First-principles data

SnMgO3 (P4mm) was studied in PET-OMAD-S+D3(BJ) (machine-learned potential), where its unit cell volume equals 67.06 Å³, its number of formula units Z equals 1 and its volume per atom equals 13.41 Å³.